| compound | space group | functional | result |
|---|---|---|---|
| Sn₃AgPd₅ | P6₃/mcm | MACE-MPA-0 (machine-learned potential) | unit cell volume 319.3 Å³; number of atoms in the cell 18 |
| NiScC₂ | Amm2 | r2SCAN | volume of the conventional unit cell (Z = 2) 85.07 Å³ |
| Al₃As₂Bi | P3m1 | PBE | unit cell volume (Z = 1) 159.1 Å³ |
| Sc₄Sb₂PS | P4/mmm | PBEsol | volume of the unit cell (8 atoms) 169.8 Å³ |
| Nb₂W₅Ta | I4/mmm | PBEsol | unit cell volume 260.3 Å³; number of atoms in the cell 16 |
| CoS₂O₇ | P1̄ | PET-OMat-S (machine-learned potential) | volume of the conventional unit cell 283.1 Å³; number of atoms in the cell 20; volume per atom 14.16 Å³ |
| Pb₇S₅Se₂ | C2/m | MACE-MPA-0 (machine-learned potential) | volume of the conventional unit cell 787.2 Å³; number of formula units Z 2; volume per atom 28.11 Å³ |
| Bi₁₂Ru₄La | Im3̄ | r2SCAN | cell volume V 918.7 Å³; number of formula units Z 2 |
| AuCuCs₂Cl₆ | I4/mmm | MACE-MPA-0 (machine-learned potential) | conventional cell volume (20 atoms) 610.1 Å³; volume per atom 30.50 Å³ |
| CsCuHfSe3 | Cmcm | r2SCAN+rVV10 | cell volume (24 atoms) 624.7 Å³; volume per atom 26.03 Å³ |
| NbTaRaSe₄ | Pbcm | HSE06 | cell volume 716.2 Å³; number of atoms in the cell 28; volume per atom 25.58 Å³ |
| antifluorite lithium telluride | Fm3̄m | LAK | unit cell volume 289.6 Å³; number of formula units Z 4 |
| zinc-blende aluminum phosphide | - | SevenNet-0 (machine-learned potential) | volume of the unit cell 166.7 Å³; number of formula units Z 4 |
| GaPdCr₆ | Pm3̄ | PBEsol | volume of the conventional unit cell 95.18 Å³; number of formula units Z 1 |
| Sn₂V₂S₃Se₅ | Cm | rVV10 | cell volume (24 atoms) 540.8 Å³; volume per atom 22.53 Å³ |
| CaZnSSe | Pmm2 | LDA | cell volume 100.5 Å³; number of atoms in the cell 4; volume per atom 25.13 Å³ |